Simulation summary

When AgPdScZn (space group No. 216) is calculated with DFT (PBEsol), the conventional cell volume is 258.8 Å³, the number of formula units Z is 4 and the volume per atom is 16.17 Å³.
We ran DFT-LDA on ordered Zn$_{0.5}$Hg$_{0.5}$S$_{0.5}$Te$_{0.5}$ (space group No. 160) and found that its unit cell volume (hexagonal axes) is 313.6 Å³ and its number of atoms in the cell is 12.
We ran DFT (PBEsol) on Ruddlesden-Popper Ba$_3$S$_7$Zr$_2$ (space group No. 136) and found that its conventional cell volume is 1246 Å³, its number of formula units Z is 4 and its volume per atom is 25.96 Å³.
When xenotime O$_4$PTm is calculated with r2SCAN meta-GGA, the unit-cell volume is 275.0 Å³ and the number of atoms in the cell is 24.
We ran r2SCAN+SOC on GaPdPtZn (space group No. 99) and found that its cell volume V (Z = 1) is 57.23 Å³.
When CaO$_4$Zn$_3$ (space group No. 221) is calculated with DFT (PBEsol), the unit cell volume (Z = 1) is 85.99 Å³.
We ran EAM (force field) on CuTa$_3$ (space group No. 123) and found that its conventional cell volume (Z = 1) is 65.88 Å³.
We ran PET-OMAD-S (machine-learned potential) on AgBiI$_6$K$_2$ (space group No. 225) and found that its unit cell volume (40 atoms) is 1677 Å³.